Simulation summary

Within PET-OMAD-S (machine-learned potential), HfGe in Cmcm is found to have an energy relative to the Fm-3m structure of -36.91 meV/atom.